We ran r2SCAN+SOC on ZnTiIr$_2$ (space group Fm-3m) and found that its volume of the conventional unit cell (16 atoms) is 224.8 Å³. When lanthanum hexaboride (LaB$_6$) (space group Pm-3m) is calculated with MACE-MPA-0 (machine-learned potential), the conventional cell volume is 72.81 Å³, the number of atoms in the cell is 7 and the volume per atom is 10.40 Å³. We ran DFT-LDA on Sc$_2$Ni$_2$Ge (space group Immm) and found that its unit cell volume is 146.8 Å³ and its number of atoms in the cell is 10. We ran r2SCAN+rVV10 on RbAlF4 (space group Cmcm) and found that its volume of the unit cell is 349.7 Å³ and its number of atoms in the cell is 24. We ran r2SCAN+U+rVV10 on cobalt(IV) oxide (CoO$_2$) (space group C2/m) and found that its cell volume (Z = 8) is 247.4 Å³. When V$_4$Fe$_2$Pt$_3$ (space group I4/mmm) is calculated with r2SCAN meta-GGA, the unit cell volume is 240.7 Å³ and the number of atoms in the cell is 18. We ran r2SCAN meta-GGA on ScIr2Si2 (space group P4/nmm) and found that its cell volume (Z = 2) is 158.0 Å³ and its volume per atom is 15.80 Å³. When Sc$_2$Pd$_3$Sn$_3$ (space group P6$_3$/mcm) is calculated with r2SCAN meta-GGA, the volume of the unit cell (16 atoms) is 328.0 Å³ and the volume per atom is 20.50 Å³. We ran MACE-MPA-0 (machine-learned potential) on Ni$_{10}$Au$_2$In$_3$Bi (space group Pmmm) and found that its conventional cell volume (Z = 1) is 228.6 Å³ and its volume per atom is 14.29 Å³. When LiMoOsAl (space group F-43m) is calculated with DFT-LDA, the cell volume is 212.9 Å³, the number of formula units Z is 4 and the volume per atom is 13.31 Å³. When WTaC2 (space group Pmm2) is calculated with r2SCAN-L, the unit-cell volume is 44.21 Å³ and the number of atoms in the cell is 4. When BaSe6 (space group C2/c) is calculated with SOGGA, the unit cell volume is 736.5 Å³ and the number of formula units Z is 4. We ran HSE06 hybrid DFT on ordered Cd$_{0.75}$Hg$_{0.25}$S (space group Pmn2$_1$) and found that its volume of the unit cell (16 atoms) is 411.1 Å³. When ordered PbGe$_{0.5}$Si$_{3.5}$ (space group Imm2) is calculated with r2SCAN meta-GGA, the unit cell volume is 474.7 Å³ and the number of atoms in the cell is 20. We ran r2SCAN+U+rVV10 on Ag$_2$CuBr$_6$ (space group P2$_1$/c) and found that its unit cell volume is 478.4 Å³, its number of atoms in the cell is 18 and its volume per atom is 26.58 Å³. When UNi2Sn (space group Fm-3m) is calculated with HSE06 hybrid DFT, the cell volume V (16 atoms) is 268.3 Å³. When ordered Cd$_{0.5}$Hg$_{0.5}$S (space group I-42d) is calculated with MACE-MPA-0 (machine-learned potential), the unit cell volume is 427.3 Å³ and the number of atoms in the cell is 16. When YMnAl$_2$ (space group Cmcm) is calculated with HSE12s, the unit cell volume is 328.5 Å³ and the number of atoms in the cell is 16. We ran DFT (PBEsol) on WNbMo$_2$ (space group Fm-3m) and found that its unit cell volume is 253.8 Å³, its number of formula units Z is 4 and its volume per atom is 15.86 Å³. When Cs$_5$GdTe$_4$ (space group I-4) is calculated with DFT (PBE), the volume of the unit cell (Z = 2) is 1150 Å³. When NbVCP (space group P63mc) is calculated with r2SCAN meta-GGA, the cell volume is 98.80 Å³, the number of atoms in the cell is 8 and the volume per atom is 12.35 Å³. We ran HSE06 hybrid DFT on cubic antiperovskite Mg$_3$NAs and found that its volume of the unit cell is 73.99 Å³, its number of formula units Z is 1 and its volume per atom is 14.80 Å³. When Na2HgSiS4 (space group I-42m) is calculated with HISS, the unit cell volume (Z = 2) is 384.8 Å³. We ran DFT-LDA on PdNiIn$_2$ (space group Fm-3m) and found that its unit-cell volume (16 atoms) is 248.8 Å³.